- InLa4Ru (F-43m, No. 216): r²SCAN ΔE_hull 9 meV/atom, cohesion energy 4.50 eV atom⁻¹, density of states at the Fermi level 0.71 per eV per atom, band-structure Sommerfeld coefficient γ_band 10.08 mJ/(mol K²), density 7.11 g/cc
- Co2HfIn (Fm-3m, No. 225): r²SCAN ΔE_hull 0.0 meV/atom, cohesion energy 4.86 eV atom⁻¹, density of states at the Fermi level 0.27 per eV per atom, band-structure Sommerfeld coefficient γ_band 2.52 mJ/(mol K²), density 11.19 g/cc, E_form (SOC) -0.305 eV atom⁻¹